{"compound": "β-Li3PO4", "space_group": "#31", "system": "substitutional C impurity at the O site (C_{O}), 4b (0.21, 0.69, 0.4)", "method": "r2SCAN with HSE06 band edges", "ZPL for capture of a valence-band hole (initial charge state -1) [eV]": 4.91, "d_FC (hole capture, initial charge state -1) [eV]": 1.36, "mean phonon energy ħω for hole capture at q = -1 [meV]": 87, "lower bound on the Huang–Rhys factor S for hole capture in charge state -1": 15.7, "crossing-point barrier for nonradiative multiphonon hole capture by the center in charge state -1 [eV]": 2.30, "PL peak position for radiative hole capture by the -1 charge state [eV]": 3.54}
{"compound": "cubic HgCd3S4", "space_group": "#215", "system": "S self-interstitial (S_{i})", "method": "r2SCAN+rVV10 with HSE06 band edges", "ZPL (e⁻ capture at q = +1) [eV]": 1.06, "relaxation energy for electron capture in charge state +1 [eV]": 0.52, "PL peak position for radiative electron capture by the +1 charge state [eV]": 0.54, "PL band width W(300 K) for electron capture by the +1 state [eV]": 0.41}
{"compound": "orthorhombic Cs2RbInP2", "space_group": "#72", "system": "P self-interstitial (P_{i})", "method": "r2SCAN+rVV10 with HSE06 band edges", "ZPL (e⁻ capture at q = +1) [eV]": 1.18, "relaxation energy for electron capture in charge state +1 [eV]": 1.55}
{"compound": "hexagonal K2HfH6", "space_group": "#189", "system": "substitutional Tb impurity at the K site (Tb_{K})", "method": "r2SCAN with HSE06 band edges", "ZPL for capture of a valence-band hole (initial charge state +1) [eV]": 3.46, "d_FC (hole capture, initial charge state +1) [eV]": 0.37, "mean phonon energy ħω for hole capture at q = +1 [meV]": 89, "crossing-point barrier for nonradiative multiphonon hole capture by the center in charge state +1 [eV]": 6.47, "PL peak position for radiative hole capture by the +1 charge state [eV]": 3.09, "spectral width of the emission at T = 300 K (h⁺ capture, initial q = +1) [eV]": 0.44}